Computed values

According to r2SCAN+U+rVV10 shifted to the HSE06 gap, MnTeCl6 in C2/m has a direct absorption onset at α = 1 μm⁻¹ of 3.44 eV, a calculated absorption onset relative to the band gap of 0.04 eV, a direct absorption onset at α = 10 μm⁻¹ of 3.44 eV, an α at 589 nm (direct transitions only) of 0.00 per μm and an ideal solar conversion efficiency of a 0.5 micron thick PV cell without phonon-assisted absorption of 1.5 %. At the r2SCAN+rVV10 shifted to the HSE06 gap level, C6O10N10F2 in P2_1/c shows a direct absorption onset at α = 1 μm⁻¹ of 4.38 eV, a calculated absorption onset relative to the band gap of 0.48 eV, a direct absorption onset at α = 10 μm⁻¹ of 4.43 eV, an α at 589 nm (direct transitions only) of 0.00 per μm and an ideal solar conversion efficiency of a 0.5 micron thick PV cell without phonon-assisted absorption of 0.0 %. At the r2SCAN shifted to the HSE06 gap level, Rb4CeO4 in P-1 shows a direct absorption onset at α = 1 μm⁻¹ of 3.54 eV, a calculated absorption onset relative to the band gap of 0.18 eV, a direct absorption onset at α = 10 μm⁻¹ of 3.77 eV, an α at 589 nm (direct transitions only) of 0.00 per μm and an ideal solar conversion efficiency of a 0.5 micron thick PV cell without phonon-assisted absorption of 1.1 %. At the r2SCAN+U+rVV10 shifted to the HSE06 gap level, KMgTiCl6 in C2/c shows a direct absorption onset at α = 1 μm⁻¹ of 4.65 eV, a calculated absorption onset relative to the band gap of 1.88 eV, a direct absorption onset at α = 10 μm⁻¹ of 4.79 eV, an α at 589 nm (direct transitions only) of 0.00 per μm and an ideal solar conversion efficiency of a 0.5 micron thick PV cell without phonon-assisted absorption of 1.5 %. At the r2SCAN+rVV10 shifted to the HSE06 gap level, C9H6N6 in P-1 shows a direct absorption onset at α = 1 μm⁻¹ of 4.51 eV, a calculated absorption onset relative to the band gap of 0.19 eV, a direct absorption onset at α = 10 μm⁻¹ of 4.65 eV, an α at 589 nm (direct transitions only) of 0.00 per μm and an ideal solar conversion efficiency of a 0.5 micron thick PV cell without phonon-assisted absorption of 0.0 %. At the r2SCAN shifted to the HSE06 gap+SOC level, Fr3IBr2 in P-3m1 shows a direct absorption onset at α = 1 μm⁻¹ of 4.40 eV, a calculated absorption onset relative to the band gap of 0.15 eV, a direct absorption onset at α = 10 μm⁻¹ of 5.41 eV, an α at 589 nm (direct transitions only) of 0.00 per μm and an ideal solar conversion efficiency of a 0.5 micron thick PV cell without phonon-assisted absorption of 0.0 %. At the r2SCAN shifted to the HSE06 gap level, KAl(CO3)2 in R-3 shows a direct absorption onset at α = 1 μm⁻¹ of 7.26 eV, a calculated absorption onset relative to the band gap of 0.48 eV, a direct absorption onset at α = 10 μm⁻¹ of 7.73 eV, an α at 589 nm (direct transitions only) of 0.00 per μm and an ideal solar conversion efficiency of a 0.5 micron thick PV cell without phonon-assisted absorption of 0.0 %. At the r2SCAN+U shifted to the HSE06 gap level, K2UBr5 in Pnma shows a direct absorption onset at α = 1 μm⁻¹ of 3.13 eV, a calculated absorption onset relative to the band gap of 0.01 eV, a direct absorption onset at α = 10 μm⁻¹ of 3.66 eV, an α at 589 nm (direct transitions only) of 0.00 per μm and an ideal solar conversion efficiency of a 0.5 micron thick PV cell without phonon-assisted absorption of 3.1 %. At the r2SCAN shifted to the HSE06 gap level, Ca2GeO4 in Pnma shows a direct absorption onset at α = 1 μm⁻¹ of 5.61 eV, a calculated absorption onset relative to the band gap of 0.14 eV, a direct absorption onset at α = 10 μm⁻¹ of 6.36 eV, an α at 589 nm (direct transitions only) of 0.00 per μm and an ideal solar conversion efficiency of a 0.5 micron thick PV cell without phonon-assisted absorption of 0.0 %. According to r2SCAN+rVV10 shifted to the HSE06 gap, C5H4N2O3S2 in P-1 has a direct absorption onset at α = 1 μm⁻¹ of 3.37 eV, a calculated absorption onset relative to the band gap of 0.32 eV, a direct absorption onset at α = 10 μm⁻¹ of 3.63 eV, an α at 589 nm (direct transitions only) of 0.00 per μm and an ideal solar conversion efficiency of a 0.5 micron thick PV cell without phonon-assisted absorption of 1.8 %. At the r2SCAN+U shifted to the HSE06 gap level, La2NiMnO6 in P2_1/c shows a direct absorption onset at α = 1 μm⁻¹ of 3.35 eV, a calculated absorption onset relative to the band gap of 0.66 eV, a direct absorption onset at α = 10 μm⁻¹ of 3.40 eV, an α at 589 nm (direct transitions only) of 0.00 per μm and an ideal solar conversion efficiency of a 0.5 micron thick PV cell without phonon-assisted absorption of 1.5 %. At the r2SCAN+rVV10 shifted to the HSE06 gap level, C2H5N4Cl in P2_1 shows a direct absorption onset at α = 1 μm⁻¹ of 5.26 eV, a calculated absorption onset relative to the band gap of 0.07 eV, a direct absorption onset at α = 10 μm⁻¹ of 5.34 eV, an α at 589 nm (direct transitions only) of 0.00 per μm and an ideal solar conversion efficiency of a 0.5 micron thick PV cell without phonon-assisted absorption of 0.0 %.